Computed values

- triclinic CdAgF₅ [#2]: r2SCAN volume of the conventional unit cell (7 atoms) 109.9 Å³
- TiNbO4 [Cmmm]: vdW-DF-C09 volume of the conventional unit cell 132.8 Å³, number of atoms in the cell 12
- triclinic Ga₆AsP₃N₂ [#1]: LDA volume of the conventional unit cell 201.1 Å³, number of formula units Z 1
- orthorhombic AlFeHf [#38]: r2SCAN volume of the conventional unit cell (Z = 8) 375.8 Å³, volume per atom 15.66 Å³
- Cd7SSe3Te3 [Cm]: PET-OMat-S (machine-learned potential) volume of the conventional unit cell 722.8 Å³, number of formula units Z 2, volume per atom 25.82 Å³
- pyrite IrO₂: r2SCAN volume of the conventional unit cell 117.8 Å³, number of formula units Z 4
- orthorhombic GaPtMo [#65]: HSE06 (remark: doubtful: it relaxed to a cell whose proportions differ from the given one's by over 8%) volume of the conventional unit cell 181.8 Å³, number of formula units Z 4, volume per atom 15.15 Å³
- ZrTiO4 [P-3m1]: PBE+D3(BJ) volume of the conventional unit cell (6 atoms) 77.10 Å³
- body-centered cubic Ta: r2SCAN volume of the conventional unit cell (2 atoms) 36.21 Å³
- PbSnCSe [R3m]: LDA volume of the conventional unit cell (hexagonal axes) 299.0 Å³, number of formula units Z 3, volume per atom 24.92 Å³
- monoclinic TaHfSr₂O₆ [#12]: vdW-DF-C09 volume of the conventional unit cell 265.7 Å³, number of atoms in the cell 20, volume per atom 13.28 Å³
- cubic InAu₆Ca₂ [#225]: PET-MAD-S 1.6 (machine-learned potential) volume of the conventional unit cell (36 atoms) 817.3 Å³